Calculated properties

Calculations on recoil-free γ-ray resonance absorption by antimony-121 in Ba3SbO (Cmcm) with r2SCAN+rVV10 yield an isomer shift against InSb (Sb) of 1.19 mm/s, a quadrupole coupling (Sb) of 0.96 mm/s, a field gradient Vzz (Sb) of -2.19 ×10²¹ V/m² and a field gradient's asymmetry (Sb) of 0.63.
Calculations on PdSrP6 (C2/m) with hybrid DFT (HSE06) yield a calculated band gap of 0.53 eV.
With r2SCAN+rVV10, we obtain for C30H30O6S2 (C2) an energy of formation of -0.14 eV per atom.
With DFT (r2SCAN), we obtain for Zn2Sc3Y (Pmc21) (remark: metallic, and in good metals electrons carry most of the heat) a bulk over shear modulus of 1.72, a longitudinal sound speed of 5.08 km/s, a transverse sound speed of 2.91 km/s, a mean sound speed of 3.23 km/s, a Debye temperature of 343 K and a minimum lattice thermal conductivity of 0.77 W/(m K).
Calculations on Sn9Si (R3m) (+1% biaxial strain in the (0001) plane) with r2SCAN+SOC yield a density of states within about 0.2 eV of the Fermi level of 0.036 states/eV per atom.
With r2SCAN+rVV10, we obtain for GeIrS3 (P21/m) an energy of formation of -0.39 eV per atom.
With HSEsol, we obtain for the (0 1 0) surface of ordered Cd0.2Hg0.8S (Cm) (film 4.2 angstroms in thickness) a surface electron affinity of 3.99 eV.
Calculations on Sn3Hg3Se2Te4 (Cm) with DFT (r2SCAN) yield an energy of formation of -0.20 eV per atom.
With DFT (r2SCAN), we obtain for TaCu2O4 (P21/c) a density of 6.51 g/cm³, an energy above competing phases of 32 meV/atom and a cohesive energy of 5.72 eV/atom.
Calculations on In2ScBaO6 (R-3) with SCAN yield a density of states within about 0.2 eV of the Fermi level of 1.037 states/eV per atom.
Calculations on WTlOCl4 (C2/m) with r2SCAN+U+rVV10 yield a calculated layer band gap of 1.03 eV, a calculated layer least direct gap of 1.03 eV and a calculated layer band gap with spin-orbit coupling of 1.03 eV.
Calculations on green phase Lu-211 with r2SCAN + spin-orbit coupling yield an orbital moments (spins along b, Cu) of 0.025 μB and an orbital moments (spins along a, Cu) of 0.035 μB.
With r2SCAN+rVV10, we obtain for VScTe2O8 (P21/c) a field gradient Vzz (Sc) of -1.77 ×10²¹ V/m², a field gradient's asymmetry (Sc) of 0.41, a quadrupole coupling size (Sc) of 9.40 MHz, a highest NQR line (Sc) of 1.98 MHz, a field gradient Vzz (V) of 2.89 ×10²¹ V/m² and a field gradient's asymmetry (V) of 0.82.
With DFT (r2SCAN), we obtain for BeZn3Te4 (I-42m) a net moment of 0.00 μB per atom.
With DFT (r2SCAN), we obtain for ScHfNiCu (F-43m) an interband ε2 (3 eV) of 8.3 and an interband ε2 (5 eV) of 8.4.
Calculations on GaCuRh2 (P4/mmm) with DFT (r2SCAN) yield a resistivity times mean free path along worst axis of 8.74 ×10⁻¹⁶ Ω m².
Calculations on Pt6CuSn (P4/mmm) with DFT (r2SCAN) yield a nearest neighbours (Pt–Cu) of 2.73 Å, a nearest neighbours (Pt–Pt) of 2.73 Å and a nearest neighbours (Pt–Sn) of 2.79 Å.
Calculations on Ba2ZnB2O6 (R-3m) with DFT (r2SCAN) yield a density of 5.53 g/cm³, an energy above competing phases of 22 meV/atom and a cohesive energy of 5.90 eV/atom.
With DFT (r2SCAN), we obtain for FeSbS (P21/c) a strongest infrared line of 348 cm-1, a strongest infrared line's intensity of 645 km/mol, a total infrared intensity of 2590 km/mol and a highest polar longitudinal frequency of 444 cm-1.
With DFT-PBEsol, we obtain for HfRb4O4 (I-42m) a calculated smallest direct gap of 2.343 eV.
Calculations on Na2In2B2P4O18H2 (P21/c) with DFT (r2SCAN) yield an elastic constant (C11) of 124 GPa, an elastic constant (C12) of 39.1 GPa, an elastic constant (C13) of 34.0 GPa, an elastic constant (C22) of 155 GPa, an elastic constant (C23) of 46.0 GPa and an elastic constant (C33) of 106 GPa.
With r2SCAN+rVV10, we obtain for La7SbSe5 (Cmcm) a field gradient Vzz (Sb) of -9.22 ×10²¹ V/m², a field gradient's asymmetry (Sb) of 0.89, a quadrupole coupling size (Sb) of 121 MHz and a highest NQR line (Sb) of 32.6 MHz.
With r2SCAN + spin-orbit coupling, we obtain for HfCa2Se4 (Pbam) a valence spin splitting of 0.00 meV, a valence spin splitting coefficient α of 0.00 eV Å, a conduction spin splitting of 0.00 meV and a conduction spin splitting coefficient α of 0.00 eV Å.
Calculations on SnAuPd (I4mm) with DFT-PBEsol yield a volume of 17.8 Å³ per atom.
With DFT (r2SCAN), we obtain for PtSr (P63/mmc) a states at the Fermi level of 0.31 per eV per atom.
With r2SCAN+rVV10, we obtain for MgRb2Cl4 (I4/mmm) an electron mass (in the ab plane) of 0.41 m_e and an electron mass (along c) of 0.44 m_e.
Calculations on BiY4PTe2 (P2/m) with r2SCAN+rVV10 yield a mean interband ε2 from 800 to 2500 nm of 6.3.
Calculations on hexagonal CdS(10-10) on a tetragonal BaS3(100) substrate with r2SCAN+rVV10 yield a work of separation of 0.932 J/m², a shortest distance across of 2.57 Å and an interface dipole of 0.345 eV.
Calculations on SiBAlOxNy glass (Si:B:Al = 67:19:14, O:N = 40:60) with r2SCAN+rVV10 (remark: a learned potential made the glass) yield an electronic dielectric constant of 3.25 and a static dielectric constant of 6.58.
With r2SCAN with HSE06 band edges, we obtain for 4H-SiC(0001) with a HfPt3 overlayer (remark: this method failed its lab check) an electron barrier of 1.77 eV and a hole barrier of 1.37 eV.
Calculations on YCrSi2 (Cmcm) with DFT (r2SCAN) yield a nearest neighbours (Si–Si) of 2.32 Å, a nearest neighbours (Cr–Si) of 2.47 Å and a nearest neighbours (Y–Si) of 3.04 Å.
With r2SCAN with HSE06 band edges, we obtain for antisite nitrogen on the aluminum sublattice (N(Al)) in ordered Ga0.75Al0.25N (Cm) a transition level above valence band (-1/-2) of 3.56 eV and a transition level below conduction band (-1/-2) of 0.17 eV.